Computed values

[HSE06] NbAu5 (Cmmm): conventional cell volume = 211.2 Å³, number of formula units Z = 2, volume per atom = 17.60 Å³
[r2SCAN] ZnGa2SiO6 (Aem2): conventional cell volume (Z = 8) = 804.8 Å³, volume per atom = 10.06 Å³
[PBEsol] AuBe5-type UPt5: conventional cell volume = 402.5 Å³, number of atoms in the cell = 24, volume per atom = 16.77 Å³
[PBE] AlGaN2 (P3m1): conventional cell volume = 44.80 Å³, number of atoms in the cell = 4
[r2SCAN] CsZr18Se4S12 (Cmm2): conventional cell volume (Z = 2) = 1451 Å³
[r2SCAN] TiTaVC2 (R3m): conventional cell volume (hexagonal axes) = 173.6 Å³, number of atoms in the cell = 15
[HSE03] InAuAs2 (P2/m): conventional cell volume (Z = 1) = 90.50 Å³, volume per atom = 22.63 Å³
[r2SCAN] SrCa4Rh2 (Ima2): conventional cell volume = 878.4 Å³, number of atoms in the cell = 28